Calculated properties

Ga27As26N [P1], Te on As's site / a hydrogen-like model (on r²SCAN's band mass) (remark: a hydrogen-like estimate) / defect's donor level by HSE06, below the conduction-band bottom: 0.01 eV / defect's deepest level by HSE06, from the nearer band edge: 0.01 eV
CuAu₆In [Amm2] / DFT-r2SCAN / resistivity times mean free path along worst axis: 11.5 ×10⁻¹⁶ Ω m²
LaThN2I [P21/m] / HISS+SOC / volume: 25.9 Å³ per atom
Y₄SnSe₂ [Cmcm] / r²SCAN+rVV10 / net moment: 0.04 μB per atom
CaBe13 [Fm-3c] / DFT-r2SCAN / states at the Fermi level per eV per atom of its element (Ca 3d): 0.21
Fe3Ni6Ir [P21/m] / DFT-r2SCAN / plasma frequency: 3.74 eV / rms Fermi velocity: 2.95 ×10⁵ m/s / resistivity times mean free path: 16.0 ×10⁻¹⁶ Ω m² / lowest plasma frequency: 3.50 eV / highest plasma frequency: 4.00 eV / resistivity times mean free path along best axis: 13.1 ×10⁻¹⁶ Ω m²
Y₂BiO₂ [I4/mmm] / DFT-r2SCAN / reflectance (450 nm): 16 % / reflectance (550 nm): 40 % / reflectance (633 nm): 65 % / reflectance (650 nm): 66 %
Pd₃VSe₄ [P-43m] / r²SCAN+rVV10 / electrons per atom (filled shells, Pd 4d): 9.0 / band centre from the Fermi level (filled shells, Pd 4d): -3.12 eV / electrons per atom (filled shells, V 3d): 4.0 / band centre from the Fermi level (filled shells, V 3d): -2.29 eV / electrons per atom (filled shells, Se 4p): 4.3 / band centre from the Fermi level (filled shells, Se 4p): -3.97 eV
InGaAs₂ [C222], neutral antisite In on the As sublattice (site 2 of 2), 24-atom cell / DFT-r2SCAN / mean outward shift of the defect site's first shell of neighbours: 0.119 Å / largest shift of a host atom: 0.177 Å
HfNiIr [P63/mmc] / DFT-r2SCAN / quadrupole coupling size (Ni): 15.2 MHz / highest NQR line (Ni): 7.60 MHz
NSe₂ [P1] / DFT-r2SCAN / powder d: 59.1 pm/V / largest d with pump and harmonic polarised alike: 96.5 pm/V / Miller ratio: 0.810 pm/V
LiZrPt₂ [Fm-3m] / DFT-r2SCAN / density: 12.46 g/cm³ / cohesive energy: 5.60 eV/atom / states at Fermi level: 0.459 per eV per atom
Bi₃SbS₆ [Cmc2₁] / r²SCAN+rVV10 / electron mass (along c): 0.54 m_e / electron mass (along a): 0.65 m_e / electron mass (along b): 1.4 m_e
calcite-type GaBO₃ (10-14) surface / DFT-r2SCAN / surface energy: 0.87 J/m²
BaHfCuAs₃ [Cmcm] / DFT-r2SCAN / states at Fermi level with spin-orbit coupling: 0.17 per eV per atom
PuOsB₄ [Cmmm] / DFT-r2SCAN / electrons per atom (filled shells, B 2p): 2.3 / band centre from the Fermi level (filled shells, B 2p): -4.90 eV
HCoOCl [P6₃mc], Fe-for-Co substitution, 25% Fe / PBEsol+DMFT / largest lasting moment of a d shell in the paramagnet: 3.871 μB / largest instantaneous moment of a d shell: 3.887 μB
Ba₄Ag₄Si₂Te₉ [Pbam] / r²SCAN+rVV10 and r²SCAN / strongest infrared line: 347 cm-1 / strongest infrared line's intensity: 386 km/mol / total infrared intensity: 2406 km/mol / highest polar longitudinal frequency: 374 cm-1
TlCrH₂Cl₈ [P-1] / r²SCAN+U+rVV10 / energy of formation: -0.91 eV per atom
beta-Li₃BN₂, antisite B on the N sublattice, site 4e at 0.07 0.56 0.78 / r²SCAN with HSE06 band edges / transition level above valence band (+2/+1): 0.06 eV / transition level below conduction band (+2/+1): 4.64 eV / transition level above valence band (+1/0): 0.98 eV / transition level below conduction band (+1/0): 3.73 eV / transition level above valence band (-1/-2): 3.55 eV / transition level below conduction band (-1/-2): 1.15 eV
Mg₂ScUO₆ [R3] / r²SCAN+U / energy of formation: -3.40 eV per atom
TlFe3F9 [Amm2] / DFT-HSE06 / sizes of the largest moments within atomic spheres (Fe): 4.06 μB / sizes of the largest moments within atomic spheres (F): 0.10 μB
CaAsF [Cmcm] / vdW-DF3-opt2 / volume: 18.1 Å³ per atom
Cu4MnTe4 [C2/m] / DFT-r2SCAN / volume: 22.4 Å³ per atom